Ag2In2GeO6 in C2/m by r2SCAN → calculated logarithmic volume derivative of the minimum direct bandgap -1.21 eV, bulk modulus of elasticity 74.8 GPa